DFT results

BaOs4B4 (P42/n), (110)-oriented surface; DFT (r2SCAN); workfunction 2.07 eV
Ca7Ge3N2 (I4/mmm), (001)-oriented surface; DFT (r2SCAN); workfunction 3.33 eV
Ti3Ni4P4 (Pm), (10-1)-oriented surface, terminated by TiP over Ti; DFT (r2SCAN); workfunction 3.82 eV
MnFeSi2 (P21), (201) surface; DFT (r2SCAN); workfunction 4.72 eV
WSi2C3 (Imm2), (100)-oriented surface, 7.6 Å film; hybrid DFT (HSE06); workfunction 4.71 eV
LiAl12 (I4/mmm), (110) surface; DFT (r2SCAN); workfunction 3.93 eV
RuCuAl3 (I4mm), (110)-oriented surface, 4.4 Å film; DFT (r2SCAN); workfunction 4.60 eV
MnIr2 (Cm), (20-1)-oriented surface, terminated by Mn2Ir over 3 Ir; DFT (r2SCAN); workfunction 5.00 eV